Computed values

Nb$_4$CN$_2$ [I-4m2] | SOGGA | unit cell volume (14 atoms): 165.2 Å³ | volume per atom: 11.80 Å³
ordered In$_{0.75}$Ga$_{0.25}$Te$_{0.375}$Se$_{0.375}$S$_{0.25}$ [Cm] | rev-vdW-DF2 | volume of the unit cell: 965.5 Å³ | number of atoms in the cell: 32 | volume per atom: 30.17 Å³
Sr-Ir-Zn-Cd compound SrIrZnCd [Cm] | BEEF-vdW | cell volume (Z = 2): 202.9 Å³
L21 NbFe$_2$Al | PBEsol | unit-cell volume (Z = 4): 201.2 Å³
Ta-Co-Cu-Al compound Ta$_4$CoCu$_3$Al$_4$ [Amm2] | EAM (force field) | conventional cell volume (Z = 2): 363.3 Å³
potassium lithium platinum fluoride (KLiPtF₆) [No. 149] | SevenNet-0 (machine-learned potential) | unit-cell volume: 143.8 Å³ | number of formula units Z: 1
NaCa$_6$NiGe$_2$O$_{12}$ [R32] | r2SCAN | unit cell volume (hexagonal axes): 777.5 Å³ | number of atoms in the cell: 66 | volume per atom: 11.78 Å³
ordered PdSbTe$_{0.25}$Se$_{0.75}$ [R3] | PBEsol | volume of the conventional unit cell (hexagonal axes, 36 atoms): 776.2 Å³
RbLaSn$_2$O$_6$ (rubidium lanthanum tin oxide) [I-42m] | MACE-MPA-0 (machine-learned potential) | unit cell volume: 278.4 Å³ | number of formula units Z: 2 | volume per atom: 13.92 Å³
La-Y-Cu-Al compound LaYCu$_2$Al$_6$ [Amm2] | r2SCAN | conventional cell volume: 376.5 Å³ | number of formula units Z: 2
KVCl6 [C2/c] | r2SCAN+rVV10 | cell volume V (Z = 4): 763.8 Å³ | volume per atom: 23.87 Å³
SrLaY$_4$O$_8$ (strontium lanthanum yttrium oxide) [Pmn2$_1$] | r2SCAN | unit cell volume (28 atoms): 408.8 Å³ | volume per atom: 14.60 Å³
HgPbTe$_2$ (mercury lead telluride) [P4/mmm] | PET-MAD-S 1.6 (machine-learned potential) | unit cell volume (Z = 1): 128.0 Å³ | volume per atom: 31.99 Å³
CsSrLuCl$_6$ (cesium strontium lutetium chloride) [P-31c] | PBE | cell volume V (18 atoms): 699.1 Å³ | volume per atom: 38.84 Å³
Al$_2$Hf$_3$N$_5$ (aluminum hafnium nitride) [R3m] | r2SCAN | volume of the conventional unit cell (hexagonal axes): 353.4 Å³ | number of atoms in the cell: 30
MgGa2SnO6 [R3] | r2SCAN | unit-cell volume (hexagonal axes): 312.3 Å³ | number of formula units Z: 3